{"formula": "C13H14N2", "sg": "No. 2", "xc": "r2SCAN+rVV10", "cell volume V [Å³]": 523.2, "number of formula units Z": 2}
{"formula": "InHCl2", "sg": "No. 166", "xc": "PET-MAD-S 1.6 (machine-learned potential)", "cell volume V (hexagonal axes, Z = 3) [Å³]": 381.0}
{"formula": "γ-Si3N4", "xc": "r2SCAN+D3", "cell volume V [Å³]": 457.5, "number of atoms in the cell": 56}
{"formula": "Lu4Ba3O9", "sg": "No. 148", "xc": "MACE-MPA-0 (machine-learned potential)", "cell volume V (hexagonal axes) [Å³]": 787.3, "number of formula units Z": 3}
{"formula": "Al2BaTe4", "sg": "No. 97", "xc": "r2SCAN meta-GGA", "cell volume V [Å³]": 505.0, "number of atoms in the cell": 14}
{"formula": "Sc5LaN6", "sg": "No. 164", "xc": "r2SCAN meta-GGA", "cell volume V (12 atoms) [Å³]": 148.9, "volume per atom [Å³]": 12.41}
{"formula": "Nb2HfB4", "sg": "No. 71", "xc": "r2SCAN meta-GGA", "cell volume V (Z = 2) [Å³]": 150.5}
{"formula": "MoRbSbO6", "sg": "No. 46", "xc": "r2SCAN meta-GGA", "cell volume V [Å³]": 550.8, "number of atoms in the cell": 36, "volume per atom [Å³]": 15.30}